Computed values

Cd4As7P (space group P1, No. 1)
functional: SevenNet-l3i5 (machine-learned potential)
volume of the conventional unit cell (12 atoms): 338.9 Å³